When tetragonal Rb₂KCuF₆ in I4/m is calculated with r2SCAN, the energy above the hull (EAH) is 0.0 meV per atom, the cohesive energy is 3.73 eV/atom and the ρ is 3.84 g/cm3.
We ran PBEsol on trigonal HfTi₃Si₂C₆ in P3m1 and found that its directionally averaged hole effective mass (harmonic mean) is 1.656 m_0.
We ran r²SCAN on a learned potential's paths on O vacancy diffusion in rhombohedral Ca₂Ti₇O₁₆ in R3̄ (ion charge: -2, path: the easiest that leads in all three directions) and found that its 3D migration barrier is 2.35 eV.
When mobile holes (h⁺) in triclinic NbSe₂Br₂ in P1̄ is calculated with r²SCAN + SOC (remark: The undoped crystal's own electrons and holes change the coefficient by 10 μV/K or more up to 10¹⁸ per cm³ at 900 K, and the second set's often at heavier doping and lower temperature too. Those values hang on the gap, and on giving electrons and holes the same relaxation time. r2SCAN usually makes a gap too narrow. HSE06 gives these bands a gap of 1.84 eV), the Seebeck coefficient at 900 K and a carrier concentration of 1e+18 cm⁻³ is 430 μV K⁻¹, the Seebeck coefficient at 900 K and a carrier concentration of 1e+19 cm⁻³ is 537 μV K⁻¹, the Seebeck coefficient at 900 K and a carrier concentration of 1e+20 cm⁻³ is 343 μV K⁻¹ and the Seebeck coefficient at 900 K and a carrier concentration of 1e+21 cm⁻³ is 141 μV K⁻¹.